First-principles data

r2SCAN gives Cu8P4H (Pm-3m) a total magnetic moment per formula unit of 0.00 μB.
r2SCAN predicts that NaAlGeO4 (I-4) has a total magnetic moment per formula unit of 0.00 μB.